First-principles data

[r²SCAN+rVV10] C18H24CuN2O12 in P-1, No. 2: B/G = 2.93, longitudinal speed of sound = 4.28 km s⁻¹, shear wave velocity = 2.08 km s⁻¹, vm = 2.33 km s⁻¹, Debye temperature TD = 338 K, minimum lattice contribution to the thermal conductivity = 1.1 W/(m K)
[r²SCAN with HSE06 band edges] ordered K1.25Na0.75MoO4 in P1, No. 1, neodymium dopant on a sodium site (NdNa), Wyckoff position 1a at (0.72, 0.38, 0.59), chemical potentials most favourable to the defect (remark: further charges may be stable): defect formation energy of the +2 charge state for EF at the valence band edge = -6.85 eV, defect formation energy of the +1 charge state for EF at the valence band edge = -2.33 eV, defect formation energy of the 0 charge state for EF at the valence band edge = 2.67 eV
[DFT-r2SCAN] Mg15V in P-6m2: avg. Bader vol. (Mg) = 17.7 Å³, avg. Bader vol. (V) = 68.4 Å³
[DFT-r2SCAN] La2Ru3Si5 in Ibam, No. 72: E_f = -0.81 eV/atom